Calculated properties

formula; symmetry; functional; remark; result
Na2ErPuO6; R-3; r2SCAN shifted to the HSE06 gap; 4f levels left out; "onset of direct absorption at 1 per μm 3.29 eV; calculated onset above band gap 0.06 eV; onset of direct absorption at 10 per μm 3.39 eV; direct absorption at 589 nm 0.00 per μm; efficiency of an ideal solar cell 0.5 μm thick by direct absorption 2.3 %"
CaS2O6; R3; rVV10; -; "shear modulus (Hill average) 5.81 GPa; Young's modulus (Hill average) 15.14 GPa; elastic constant C11 38.11 GPa; elastic constant C12 18.29 GPa; elastic constant C13 -1.39 GPa"